| Formula | Space group | Method | Result |
|---|---|---|---|
| Mg₈CoAg₂ | Immm | DFT-r2SCAN | distance to the convex hull 86 meV per atom; atomization energy per atom 2.21 eV atom⁻¹; N(EF) 0.35 per eV per atom; Sommerfeld constant without mass enhancement 9.1 mJ/(mol K²); calculated density 3.64 g/cm3 |
| YFeGe₂ | P2₁/m | DFT-r2SCAN | distance to the convex hull 81 meV per atom; atomization energy per atom 4.61 eV atom⁻¹; N(EF) 0.49 per eV per atom; Sommerfeld constant without mass enhancement 4.60 mJ/(mol K²); calculated density 6.59 g/cm3 |
| ZnGa₅O₈ | F4̄3m | DFT-r2SCAN | distance to the convex hull 103 meV per atom; atomization energy per atom 4.64 eV atom⁻¹; N(EF) 0.08 per eV per atom; Sommerfeld constant without mass enhancement 2.7 mJ/(mol K²); calculated density 6.06 g/cm3 |
| Fe₄CoIr₇ | P3̄m1 | DFT-r2SCAN | distance to the convex hull 92 meV per atom; atomization energy per atom 6.16 eV atom⁻¹; N(EF) 0.92 per eV per atom; Sommerfeld constant without mass enhancement 26.0 mJ/(mol K²); calculated density 16.83 g/cm3; energy of formation including the spin-orbit interaction -0.061 eV atom⁻¹ |
| Rh₅Pt₃ | P4/mmm | DFT-r2SCAN | distance to the convex hull 4 meV per atom; atomization energy per atom 5.55 eV atom⁻¹; N(EF) 1.43 per eV per atom; Sommerfeld constant without mass enhancement 27.04 mJ/(mol K²); calculated density 15.94 g/cm3; energy of formation including the spin-orbit interaction -0.026 eV atom⁻¹ |
| Hf₃Pd₂AuAl₃ | P6̄2m | DFT-r2SCAN | distance to the convex hull 61 meV per atom; atomization energy per atom 5.29 eV atom⁻¹; N(EF) 0.46 per eV per atom; Sommerfeld constant without mass enhancement 9.63 mJ/(mol K²); calculated density 10.72 g/cm3; energy of formation including the spin-orbit interaction -0.699 eV atom⁻¹ |
| Ba₂BiGeS₅ | Cmc2₁ | r²SCAN+rVV10 | distance to the convex hull 44 meV per atom; atomization energy per atom 4.33 eV atom⁻¹; N(EF) 0.04 per eV per atom; Sommerfeld constant without mass enhancement 0.81 mJ/(mol K²); calculated density 4.93 g/cm3; energy of formation including the spin-orbit interaction -1.357 eV atom⁻¹ |
| NbRhPtZn | I4̄m2 | DFT-r2SCAN | distance to the convex hull 15 meV per atom; atomization energy per atom 5.39 eV atom⁻¹; N(EF) 0.35 per eV per atom; Sommerfeld constant without mass enhancement 3.28 mJ/(mol K²); calculated density 12.72 g/cm3; energy of formation including the spin-orbit interaction -0.631 eV atom⁻¹ |
| Hf₃Pt₁₂Ga | P4/mmm | DFT-r2SCAN | distance to the convex hull 0.0 meV per atom; atomization energy per atom 6.62 eV atom⁻¹; N(EF) 0.29 per eV per atom; Sommerfeld constant without mass enhancement 10.9 mJ/(mol K²); calculated density 19.35 g/cm3; energy of formation including the spin-orbit interaction -0.963 eV atom⁻¹ |
| BaCuIn₂Sn | I4mm | DFT-r2SCAN | distance to the convex hull 9 meV per atom; atomization energy per atom 3.25 eV atom⁻¹; N(EF) 0.35 per eV per atom; Sommerfeld constant without mass enhancement 4.10 mJ/(mol K²); calculated density 6.88 g/cm3; energy of formation including the spin-orbit interaction -0.459 eV atom⁻¹ |
| Ti3MoPd2 | Cmmm | DFT-r2SCAN | distance to the convex hull 9 meV per atom; atomization energy per atom 5.11 eV atom⁻¹; N(EF) 0.89 per eV per atom; Sommerfeld constant without mass enhancement 12.54 mJ/(mol K²); calculated density 8.06 g/cm3 |
| Mg3TiPd2 | Fd-3m | DFT-r2SCAN | distance to the convex hull 12 meV per atom; atomization energy per atom 3.50 eV atom⁻¹; N(EF) 0.54 per eV per atom; Sommerfeld constant without mass enhancement 7.62 mJ/(mol K²); calculated density 5.15 g/cm3 |